Simulation summary

Task: estimate the r2SCAN+rVV10 result for the Hf2Si(211) [I4/mcm]/YGe3(001) [Cmcm] interface.
Answer: ideal work of separation (W_sep) 2.72 J m-2, shortest interatomic distance across the interface 2.35 Å and Φ(Hf2Si) − Φ(YGe3) 0.12 eV

Task: estimate the r2SCAN with HSE06 band edges result for a cadmium vacancy in orthorhombic Cd2BeO3 [Cmc2_1, No. 36].
Answer: zero-phonon line (ZPL) for electron capture at q = -1 0.79 eV, lattice relaxation energy for electron capture by the -1 charge state 0.79 eV, mean phonon energy E_ph for capture of an electron by the -1 charge state 76 meV, lower limit of the Huang-Rhys parameter for electron capture at q = -1 10.3 and classical ΔE_b for nonradiative electron capture at charge -1 0.00 eV

Q: What does HSE06 give for tetragonal Ba4Ge3O10 [I4/mmm, No. 139] (-0.75% uniaxial strain along [110])?
A: The unit-cell parameter a is 3.918 Å, the unit-cell edge length c is 28.80 Å, the ρ is 6.968 g cm⁻³, the mean nearest-neighbor separation is 2.117 Å, the shortest bond length from O to its first coordination sphere is 1.868 Å and the distance from oxygen to the furthest atom in its first coordination sphere is 1.960 Å.

Q: What does r2SCAN give for Sr3Ga2Ge3 [Cmcm]?
A: The mean Bader basin volume V_Bader of Sr is 20.8 Å^3, the mean Bader basin volume V_Bader of Ga is 21.9 Å^3 and the mean Bader basin volume V_Bader of Ge is 32.3 Å^3.

Q: What does r2SCAN+U give for CaYMn2O6 [Pmc21]?
A: The local magnetic moment on Mn is 3.10 Bohr magnetons.

Q: What does r2SCAN+rVV10 give for trigonal Sr3Rh2Pd2Sb4 [P-3m1, No. 164]?
A: The NN Rh–Sb separation is 2.54 Å, the NN Pd–Sb separation is 2.57 Å and the NN Sr–Sb separation is 3.39 Å.

Q: What does r2SCAN+rVV10 give for triclinic C8H18N3OP [P-1, No. 2]?
A: The bulk modulus B is 11 GPa.

Q: What does r2SCAN give for monoclinic BaNiIn [C2/m, No. 12]?
A: The partial DOS of Ba 5d states at E_F per eV and Ba atom is 0.38, the partial DOS of Ni 3d states at E_F per eV and Ni atom is 0.53, the partial DOS of In 5s states at E_F per eV and In atom is 0.033 and the partial DOS of In 5p states at E_F per eV and In atom is 0.63.

Q: What does r2SCAN+rVV10 give for Tl2PuTe3 [C2/m]?
A: The magnetic moment per atom is 0.00 Bohr magnetons per atom.

Task: estimate the r2SCAN result for tetragonal Ta4CoSi [I422, No. 97] (-1.6% uniaxial strain along [110]).
Answer: ⟨ε_⊥⟩ 0.459 %

Q: What does r2SCAN give for a defect pair of hydrogen in an interstitial position and phosphorus incorporated on the silicon sublattice in β-silicon nitride?
A: The (2+/0) transition level above the valence band is 1.64 eV and the (0/2−) transition level above the valence band is 3.65 eV.

Q: What does HSE06 give for monoclinic Cr5Te8?
A: The calculated band gap is 0.00 eV.

Q: What does r2SCAN+rVV10 give for P-6m2 WN(0001) on Fd-3m Ca2Ta2O7(110)?
A: The shortest interatomic distance across the interface is 1.87 Å and the interfacial dipole is 1.34 eV.

Task: estimate the r2SCAN result for hexagonal YCu2In [P6_3/mmc, No. 194].
Answer: bulk modulus B 92 GPa

Task: estimate the PBEsol result for rhombohedral CaPdZnGa [R3m, No. 160] (remark: without LO-TO splitting).
Answer: highest phonon wavenumber at q = 0 (without LO–TO splitting) 221 cm⁻¹

Task: estimate the r2SCAN result for tetragonal Ni9AlGe2 [P4/mmm, No. 123].
Answer: number of electrons in occupied 4p states per Ge atom 3.0 and germanium 4p band centre (filled states only, Fermi level at zero) -4.96 eV

Q: What does r2SCAN give for rhombohedral Tl3Sc3HfS8 [R-3m, No. 166]?
A: The NN Hf–S separation is 2.56 Å, the NN Sc–S separation is 2.58 Å and the NN Tl–S separation is 3.19 Å.

Q: What does HSEsol+SOC give for tetragonal ZrTlAl2 [P4/mmm, No. 123]?
A: The bulk modulus B is 100 GPa.

Task: estimate the HSE06 with spin–orbit coupling result for electron transport in 2H delafossite copper gallium oxide.
Answer: maximum power factor divided by relaxation time at 300 K 2.8 ×10¹⁰ W/(m K² s) and maximum power factor divided by relaxation time at 600 K 8.3 ×10¹⁰ W/(m K² s)

Q: What does r2SCAN+rVV10 give for CaZrSb [P4/nmm]?
A: The electric field gradient V_zz at Ca is -1.85 ×10²¹ V/m², the EFG asymmetry parameter η at the Ca site is 0.00, the unsigned quadrupole coupling constant (QCC) of Ca is 1.83 MHz, the highest Ca NQR frequency is 0.391 MHz, the electric field gradient V_zz at Zr is 3.07 ×10²¹ V/m² and the EFG asymmetry parameter η at the Zr site is 0.00.

Task: estimate the r2SCAN+U result for orthorhombic FeInF5 [Immm, No. 71].
Answer: largest sphere-integrated spin magnetic moment 3.37 Bohr magnetons

Task: estimate the r2SCAN with HSE06 band edges result for a barium self-interstitial in orthorhombic Ba2Si (dibarium silicide) [Pnma, No. 62] (in the growth that favours it most) (remark: further charges may be stable).
Answer: defect formation energy at mid-gap 1.52 eV

Task: estimate the r2SCAN+U result for LaMo2F11 [Ibam].
Answer: mean Bader basin volume V_Bader of La 17.6 Å^3, mean Bader basin volume V_Bader of Mo 10.5 Å^3 and mean Bader basin volume V_Bader of F 14.3 Å^3

Task: estimate the r2SCAN+rVV10 result for Sr6P3N [R-3].
Answer: mean Bader basin volume V_Bader of Sr 22.6 Å^3, mean Bader basin volume V_Bader of P 50.6 Å^3 and mean Bader basin volume V_Bader of N 24.9 Å^3